Calculated properties

## tetragonal MnRhZn (P4/mmm)
DFT (r2SCAN) results
D_calc: 8.85 g cm⁻³
cohesive energy: 3.78 eV/atom
density of states at the Fermi level: 0.22 per eV per atom

## trigonal TlSiP (P-3m1)
optB86b-vdW results
D_calc: 6.47 g cm⁻³
density of states at the Fermi level: 0.258 per eV per atom